Simulation summary

According to r2SCAN+rVV10, monoclinic HBO2 [P21/c] has a single-crystal elastic constant C11 of 84.6 GPa, a single-crystal elastic constant C12 of 22.6 GPa, a single-crystal elastic constant C13 of 31.9 GPa, a single-crystal elastic constant C22 of 117 GPa, a single-crystal elastic constant C23 of 17.4 GPa and a single-crystal elastic constant C33 of 28.9 GPa.
At the r2SCAN level, orthorhombic BaIrSn2 [Cmcm] shows a single-crystal elastic constant C11 of 131 GPa, a single-crystal elastic constant C12 of 37.7 GPa, a single-crystal elastic constant C13 of 71.1 GPa, a single-crystal elastic constant C22 of 77.3 GPa, a single-crystal elastic constant C23 of 39.8 GPa and a single-crystal elastic constant C33 of 111 GPa.
At the r2SCAN level, cubic MgIn7 [Fm-3m] shows a single-crystal elastic constant C11 of 52.1 GPa, a single-crystal elastic constant C12 of 39.7 GPa and a single-crystal elastic constant C44 of 8.3 GPa.
At the r2SCAN level, hexagonal Zr2Fe3Ga [P63/mmc] shows a single-crystal elastic constant C11 of 252 GPa, a single-crystal elastic constant C12 of 80.3 GPa, a single-crystal elastic constant C13 of 66.5 GPa, a single-crystal elastic constant C33 of 271 GPa and a single-crystal elastic constant C44 of 57.7 GPa.
According to r2SCAN and HSE06, orthorhombic InB4O7 [Pmn21] has a single-crystal elastic constant C11 of 307 GPa, a single-crystal elastic constant C12 of 60.8 GPa, a single-crystal elastic constant C13 of 49.6 GPa, a single-crystal elastic constant C22 of 320 GPa, a single-crystal elastic constant C23 of 40.4 GPa and a single-crystal elastic constant C33 of 364 GPa.
According to r2SCAN+rVV10, trigonal Ba2Pt [P-3m1] has a single-crystal elastic constant C11 of 37.3 GPa, a single-crystal elastic constant C12 of 12.1 GPa, a single-crystal elastic constant C13 of 8.0 GPa, a single-crystal elastic constant C33 of 20.3 GPa, a single-crystal elastic constant C44 of 2.8 GPa and a single-crystal elastic constant C14 of -2.5 GPa.
At the r2SCAN level, orthorhombic Nb5Ru [Cmmm] shows a single-crystal elastic constant C44 of 66.5 GPa, a single-crystal elastic constant C55 of 106 GPa and a single-crystal elastic constant C66 of 58.8 GPa.
According to r2SCAN, monoclinic YSc2Se4 [P2/m] has a single-crystal elastic constant C11 of 120 GPa, a single-crystal elastic constant C12 of 30.6 GPa, a single-crystal elastic constant C13 of 41.6 GPa, a single-crystal elastic constant C22 of 125 GPa, a single-crystal elastic constant C23 of 38.9 GPa and a single-crystal elastic constant C33 of 101 GPa.
At the r2SCAN+rVV10 level, triclinic FeIn2TeSe3 [P1] shows a single-crystal elastic constant C44 of 24.3 GPa, a single-crystal elastic constant C55 of 23.4 GPa, a single-crystal elastic constant C66 of 26.9 GPa, a single-crystal elastic constant C14 of -0.4 GPa, a single-crystal elastic constant C15 of -3.4 GPa and a single-crystal elastic constant C16 of 2.2 GPa.
According to r2SCAN+U, monoclinic CoMo2Sb2O10 [C2/c] has a single-crystal elastic constant C44 of 40.1 GPa, a single-crystal elastic constant C55 of 31.5 GPa, a single-crystal elastic constant C66 of 10.3 GPa, a single-crystal elastic constant C15 of 4.6 GPa, a single-crystal elastic constant C25 of 5.9 GPa and a single-crystal elastic constant C35 of 0.8 GPa.
According to r2SCAN+U, triclinic MnV(PO4)2F2 [P-1] has a single-crystal elastic constant C11 of 155 GPa, a single-crystal elastic constant C12 of 13.4 GPa, a single-crystal elastic constant C13 of 24.7 GPa, a single-crystal elastic constant C22 of 168 GPa, a single-crystal elastic constant C23 of 36.0 GPa and a single-crystal elastic constant C33 of 102 GPa.
According to r2SCAN+rVV10, cubic La3Au3Bi4 [I-43d] has a single-crystal elastic constant C11 of 122 GPa, a single-crystal elastic constant C12 of 50.8 GPa and a single-crystal elastic constant C44 of 40.9 GPa.